Simulation summary

LaBi (Fm-3m) by r2SCAN -> total magnetic moment per atom 0.0 μ_B/atom
Pd2NiGa (P4/mmm) by OFR2 -> cell volume per atom 13 Å³ per atom
Sc4Ir2Ga (R-3m) by r2SCAN -> free-carrier plasma energy without interband screening 2.97 eV, minimum principal-axis bare plasma energy ħω_p,min 2.86 eV, lowest plasmon energy ħω_pl 13.49 eV, opaque-surface solar absorptance α_sol 50 %, visible light transmittance of a 10 nm film 32 %, hyperbolic window width 0.00 eV
Y3Cr5O12 (Ia-3d) by PBEsol (remark: without LO-TO splitting) -> highest Γ-point phonon frequency 669 cm⁻¹